Computed values

* LaB3O6 in R3: MPB, on r2SCAN with the gap of HSE06 shortest anomalous-dispersion wavelength λ$_{min}$ of a waveguide 479 nm
* weberite-type La$_3$TaO$_7$: MPB, on r2SCAN with the gap of HSE06 shortest anomalous-dispersion wavelength λ$_{min}$ of a waveguide 586 nm